- rhombohedral NaZnSH in #166: PET-MAD-S 1.6 (machine-learned potential) energy of formation -0.78 eV per atom
- orthorhombic Lu2Mo3O12 (lutetium molybdate) in #60: r2SCAN meta-GGA mean Bader basin volume (Lu) 12.1 Å³, mean Bader basin volume (Mo) 11.5 Å³, mean Bader basin volume (O) 19.3 Å³
- monoclinic YSc2In3Se6 in #12, N-on-Se substitution, site 8j at 0.24 0.17 0.21, in the growth that favours it most: r2SCAN+rVV10 with HSE06 band edges formation energy with Fermi level at valence band top (charge 0) 1.01 eV, formation energy with Fermi level at valence band top (charge -1) 1.01 eV
- monoclinic AgGa3Sn in #11: r2SCAN meta-GGA plasma frequency 6.39 eV, rms Fermi velocity 8.99 ×10⁵ m/s, resistivity times mean free path 11.5 ×10⁻¹⁶ Ω m², lowest plasma frequency 5.56 eV, highest plasma frequency 7.37 eV, resistivity times mean free path along best axis 9.24 ×10⁻¹⁶ Ω m²
- Pb(001) bonded to LaOCl(001) (matlockite type): r2SCAN+rVV10 (remark: this method failed a lab check: a work of adhesion's change between two substrates) work of separation 0.24 J/m², work of adhesion (at most twice the metal's surface energy) 0.24 J/m², contact angle 119 degrees
- HgSc2SeTe3 in P1: r2SCAN+rVV10 (remark: doubtful: it includes the strain energy of another functional's geometry) energy of formation -0.92 eV per atom
- orthorhombic HfTe in #62: r2SCAN meta-GGA mean Bader basin volume (Hf) 17.1 Å³, mean Bader basin volume (Te) 30.7 Å³
- cubic NiGaAl in #216: HISS lowest optical phonon at the zone centre (negative if imaginary) 212.9 cm⁻¹
- Cd4PoSe3 in Pmm2: HSE06 hybrid DFT calculated band gap 0.61 eV
- Ag7MgF12 in R-3: r2SCAN meta-GGA field gradient Vzz (Mg) 0.10 ×10²¹ V/m², field gradient's asymmetry (Mg) 0.00, quadrupole coupling size (Mg) 0.478 MHz, highest NQR line (Mg) 0.143 MHz
- Sr2RhAuIn4 in Amm2: r2SCAN meta-GGA permittivity at 633 nm (ε1) -0.86, permittivity at 633 nm (ε2) 16
- triclinic Zr7S12 in #2, (011) face, terminated by 2 S, with 2 Zr beneath: r2SCAN meta-GGA work function 5.13 eV
- orthorhombic NaGaO2 (sodium gallate) in #33: the study of doping limits (r2SCAN, against HSE06's band edges) p-type doping limit above the valence-band top 1.10 eV, n-type doping limit below the conduction-band bottom -0.93 eV
- Rb2Pd3S4 in Fddd: r2SCAN shifted to the HSE06 gap refractive index at 589 nm (along a) 2.77, refractive index at 589 nm (along b) 2.77, refractive index at 589 nm (along c) 2.96
- SiO2(100) [P4_12_12]/SrAs(10-10): r2SCAN+rVV10 shortest distance across 2.29 Å, interface dipole 2.75 eV
- orthorhombic I in Cmce: r2SCAN+rVV10 bulk modulus 14 GPa [experiment: bulk modulus 7.7 GPa (298 K)]
- WOF4 in I4, Ta on W's site: r2SCAN+rVV10 with HSE06 band edges (remark: further charges may be stable) zero phonon line (electron capture at charge 0) 3.68 eV, relaxation energy (electron capture at charge 0) 1.99 eV, mean phonon energy (electron capture at charge 0) 41 meV, lower bound on the Huang Rhys factor (electron capture at charge 0) 48.3, classical barrier to nonradiative capture (electron capture at charge 0) 0.36 eV, emission peak if radiative (electron capture at charge 0) 1.69 eV
- ZrTa14W in Cmmm: r2SCAN meta-GGA electrons per atom (filled shells, Zr 4d) 3.2, band centre from the Fermi level (filled shells, Zr 4d) -1.77 eV, electrons per atom (filled shells, Ta 5d) 4.0, band centre from the Fermi level (filled shells, Ta 5d) -1.73 eV, electrons per atom (filled shells, W 5d) 5.0, band centre from the Fermi level (filled shells, W 5d) -1.87 eV
- a-Sr0.8Lu0.2O1.1/GaN gate stack: dielectric-dependent PBE0 (remark: a learned potential made the glass) calculated insulator gap 4.52 eV
- Ag2Sn3Se4 in C2/m, (110) surface, ending in half a plane of Sn over Se: r2SCAN+rVV10 surface energy 0.45 J/m²
- monoclinic BaSc2F8 in #12: r2SCAN meta-GGA highest phonon frequency 546 cm-1, highest longitudinal phonon frequency at gamma 546 cm-1, mean phonon frequency 276 cm-1, Debye temperature of the mean phonon frequency 530 K, widest phonon gap 0 cm-1, zero point energy 51.4 meV/atom
- monoclinic Ca3Ga2N4 in #15, C-on-N substitution, site 8f at 0.12 0.33 0.02, in the growth that favours it most: r2SCAN with HSE06 band edges formation energy with Fermi level at valence band top (charge 0) 3.10 eV, formation energy with Fermi level at valence band top (charge -1) 4.24 eV
- C10H8N2O7P2Sn3 in P-1: r2SCAN+rVV10 mean Bader charge (N) -1.34 e, mean Bader charge (H) 0.08 e, mean Bader charge (Sn) 1.43 e, mean Bader charge (C) 0.08 e, mean Bader charge (P) 3.70 e, mean Bader charge (O) -1.50 e
- cubic YNi4Sn12 in #204: r2SCAN meta-GGA field gradient's asymmetry (Sn) 0.66
- Zr3GeO8(001)/cubic TaN(100): r2SCAN+rVV10 (remark: this method missed its lab check) electronic permittivity of the film along the normal 4.56
- tetragonal Y4Pd15Bi in #123: r2SCAN meta-GGA unscreened plasma energy of free electrons 3.34 eV, least unscreened plasma energy over polarisations 2.80 eV, lowest plasmon 9.43 eV, sunlight absorbed by an opaque piece 48 %, daylight through a 10 nm film 20 %, width of hyperbolic range 0.00 eV
- monoclinic Y6SbAs3P2 in #12: r2SCAN meta-GGA interband ε2 (0.5 eV) 2.6, interband ε2 (0.75 eV) 1.4, interband ε2 (1 eV) 6.6, interband ε2 (1.25 eV) 11, interband ε2 (1.5 eV) 12, interband ε2 (2 eV) 10
- cubic MgTiAuCu in #216: rVV10 lowest optical phonon at the zone centre (negative if imaginary) 96.46 cm⁻¹
- tetragonal Mg2AuGe in #123: r2SCAN meta-GGA interband ε2 (3 eV) 5.9, interband ε2 (5 eV) 3.2
- ScZr5 in Cm: r2SCAN meta-GGA bulk modulus 88 GPa
- Ag10InSn in C2/m, -3% biaxial strain in the (001) plane: HSE06 hybrid DFT mean in-plane stress, positive in tension -1.324 GPa
- Sr4SbP2 in I-42d, neutral Xe interstitial, 28-atom cell: HSE06 hybrid DFT (remark: doubtful: the cells may differ in a second way, such as a distortion that only some of them made, so their differences needn't come from the stated change) density of states within about 0.4 eV of the Fermi level 0.002 states/eV per atom